With DFT-r2SCAN, we obtain for tetragonal Nb2ThSrO8 in I-4, No. 82 a field gradient Vzz (Sr) of -2.20 ×10²¹ V/m², a field gradient's asymmetry (Sr) of 0.00, a quadrupole coupling size (Sr) of 16.3 MHz, a highest NQR line (Sr) of 2.71 MHz, a field gradient Vzz (Th) of -12.9 ×10²¹ V/m² and a field gradient's asymmetry (Th) of 0.00. With r²SCAN+rVV10, we obtain for trigonal BaCs3Ge2Cl9 in P-3m1, No. 164 a field gradient Vzz (Ba) of -4.25 ×10²¹ V/m², a field gradient's asymmetry (Ba) of 0.00, a quadrupole coupling size (Ba) of 24.3 MHz, a highest NQR line (Ba) of 12.1 MHz, a field gradient Vzz (Ge) of -0.185 ×10²¹ V/m² and a field gradient's asymmetry (Ge) of 0.00. Calculations on WRu2Pt4 in C2/m with DFT-r2SCAN yield a field gradient Vzz (W) of 5.90 ×10²¹ V/m², a field gradient Vzz (Ru) of 1.89 ×10²¹ V/m², a field gradient's asymmetry (Ru) of 0.54, a quadrupole coupling size (Ru) of 21.0 MHz and a highest NQR line (Ru) of 6.00 MHz. Calculations on SrLa3Ge8 in P-4m2 with DFT-r2SCAN yield a field gradient Vzz (Sr) of 0.44 ×10²¹ V/m², a field gradient's asymmetry (Sr) of 0.00, a quadrupole coupling size (Sr) of 3.21 MHz and a highest NQR line (Sr) of 0.535 MHz. With r²SCAN+rVV10, we obtain for BaSnTe3 in C2/m a field gradient Vzz (Ba) of 6.41 ×10²¹ V/m², a field gradient's asymmetry (Ba) of 0.08, a quadrupole coupling size (Ba) of 36.6 MHz, a highest NQR line (Ba) of 18.3 MHz, a field gradient Vzz (Sn) of -7.94 ×10²¹ V/m² and a field gradient's asymmetry (Sn) of 0.96. Calculations on rhombohedral In2Mg2LaCa2 in R-3m, No. 166 with DFT-r2SCAN yield a field gradient Vzz (In) of 2.74 ×10²¹ V/m². Calculations on Y3Pd20Ge6 in Fm-3m with DFT-r2SCAN yield a field gradient Vzz (Ge) of 3.87 ×10²¹ V/m², a field gradient's asymmetry (Ge) of 0.00, a quadrupole coupling size (Ge) of 18.4 MHz and a highest NQR line (Ge) of 3.06 MHz. Calculations on orthorhombic AgY4S2 in Cmcm, No. 63 with DFT-r2SCAN yield a field gradient Vzz (Ag) of -9.04 ×10²¹ V/m², a field gradient's asymmetry (Ag) of 0.34, a field gradient Vzz (S) of -0.34 ×10²¹ V/m², a field gradient's asymmetry (S) of 0.99, a quadrupole coupling size (S) of 0.568 MHz and a highest NQR line (S) of 0.327 MHz. Calculations on Na2TiOS2 in P21/c with DFT-r2SCAN yield a field gradient Vzz (Ti) of -2.78 ×10²¹ V/m², a field gradient's asymmetry (Ti) of 0.47, a quadrupole coupling size (Ti) of 16.6 MHz, a highest NQR line (Ti) of 3.47 MHz, a field gradient Vzz (O) of 0.79 ×10²¹ V/m² and a field gradient's asymmetry (O) of 0.94. With DFT-r2SCAN, we obtain for rhombohedral SnNi2Sr in R-3m, No. 166 a field gradient Vzz (Sr) of -8.30 ×10²¹ V/m², a field gradient's asymmetry (Sr) of 0.00, a quadrupole coupling size (Sr) of 61.2 MHz, a highest NQR line (Sr) of 10.2 MHz, a field gradient Vzz (Ni) of 3.33 ×10²¹ V/m² and a field gradient's asymmetry (Ni) of 0.00. With r²SCAN+rVV10, we obtain for monoclinic Pb3Po2I2 in C2/m, No. 12 a field gradient Vzz (Po) of -10.4 ×10²¹ V/m², a field gradient's asymmetry (Po) of 0.10, a field gradient Vzz (I) of 11.3 ×10²¹ V/m², a field gradient's asymmetry (I) of 0.05, a quadrupole coupling size (I) of 189 MHz and a highest NQR line (I) of 56.6 MHz. Calculations on ScMgNiRh in P4mm with DFT-r2SCAN yield a field gradient Vzz (Sc) of 1.19 ×10²¹ V/m², a field gradient's asymmetry (Sc) of 0.00, a quadrupole coupling size (Sc) of 6.31 MHz, a highest NQR line (Sc) of 1.35 MHz, a field gradient Vzz (Mg) of 0.23 ×10²¹ V/m² and a field gradient's asymmetry (Mg) of 0.00. Calculations on tetragonal Cu4OF6 in P4_2/nmc, No. 137 with r²SCAN+U yield a field gradient Vzz (Cu) of 22.4 ×10²¹ V/m², a field gradient's asymmetry (Cu) of 0.32, a quadrupole coupling size (Cu) of 119 MHz, a highest NQR line (Cu) of 60.5 MHz, a field gradient Vzz (O) of -0.79 ×10²¹ V/m² and a field gradient's asymmetry (O) of 0.00. Calculations on triclinic C16H19NO in P-1, No. 2 with r²SCAN+rVV10 yield a field gradient Vzz (O) of -14.9 ×10²¹ V/m², a field gradient's asymmetry (O) of 0.31, a quadrupole coupling size (O) of 9.25 MHz, a highest NQR line (O) of 2.72 MHz, a field gradient Vzz (N) of -7.41 ×10²¹ V/m² and a field gradient's asymmetry (N) of 0.32. With DFT-r2SCAN, we obtain for hexagonal RhTi6Se2 in P-62m, No. 189 a field gradient Vzz (Rh) of 16.0 ×10²¹ V/m², a field gradient's asymmetry (Rh) of 0.00, a field gradient Vzz (Se) of -4.01 ×10²¹ V/m² and a field gradient's asymmetry (Se) of 0.00. With DFT-r2SCAN, we obtain for tetragonal Zn4Ir2Ca in I4/mmm, No. 139 a field gradient Vzz (Ca) of 1.12 ×10²¹ V/m², a field gradient's asymmetry (Ca) of 0.00, a quadrupole coupling size (Ca) of 1.10 MHz, a highest NQR line (Ca) of 0.237 MHz, a field gradient Vzz (Zn) of -8.21 ×10²¹ V/m² and a field gradient's asymmetry (Zn) of 0.90. With r²SCAN+rVV10, we obtain for triclinic C24H24MnN6O4 in P-1, No. 2 a field gradient Vzz (Mn) of 1.95 ×10²¹ V/m², a field gradient's asymmetry (Mn) of 0.30, a quadrupole coupling size (Mn) of 15.6 MHz and a highest NQR line (Mn) of 4.59 MHz. With DFT-r2SCAN, we obtain for orthorhombic ZrPTe in Immm, No. 71 a field gradient Vzz (Te) of 14.1 ×10²¹ V/m² and a field gradient's asymmetry (Te) of 0.05. With r²SCAN+rVV10, we obtain for CaHf4Se8 in R-3m a field gradient Vzz (Ca) of -0.39 ×10²¹ V/m², a field gradient's asymmetry (Ca) of 0.00, a quadrupole coupling size (Ca) of 0.386 MHz and a highest NQR line (Ca) of 0.083 MHz. With DFT-r2SCAN, we obtain for monoclinic Fe2Tb2Si2C in C2/m, No. 12 a field gradient Vzz (Fe) of -2.82 ×10²¹ V/m², a field gradient's asymmetry (Fe) of 0.50, a field gradient Vzz (Si) of 3.92 ×10²¹ V/m², a field gradient's asymmetry (Si) of 0.67, a field gradient Vzz (C) of -2.81 ×10²¹ V/m² and a field gradient's asymmetry (C) of 0.44. Calculations on Ba7SrPt3 in Cm with r²SCAN+rVV10 yield a field gradient Vzz (Sr) of 1.23 ×10²¹ V/m², a field gradient's asymmetry (Sr) of 0.29, a quadrupole coupling size (Sr) of 9.06 MHz and a highest NQR line (Sr) of 1.50 MHz. With DFT-r2SCAN, we obtain for HfFeCo2B in P4/mmm a field gradient Vzz (Co) of 2.04 ×10²¹ V/m², a field gradient's asymmetry (Co) of 0.88, a quadrupole coupling size (Co) of 20.7 MHz, a highest NQR line (Co) of 4.06 MHz and a field gradient Vzz (B) of -0.02 ×10²¹ V/m². With DFT-r2SCAN, we obtain for Ag7Au3Sb in P3m1 a field gradient Vzz (Sb) of 5.42 ×10²¹ V/m², a field gradient's asymmetry (Sb) of 0.00, a quadrupole coupling size (Sb) of 71.2 MHz and a highest NQR line (Sb) of 21.4 MHz. Calculations on RbBBr4 in Cmcm with r²SCAN+rVV10 yield a field gradient Vzz (Rb) of -2.59 ×10²¹ V/m², a field gradient's asymmetry (Rb) of 0.00, a quadrupole coupling size (Rb) of 8.38 MHz, a highest NQR line (Rb) of 4.19 MHz, a field gradient Vzz (B) of 0.078 ×10²¹ V/m² and a field gradient's asymmetry (B) of 0.26.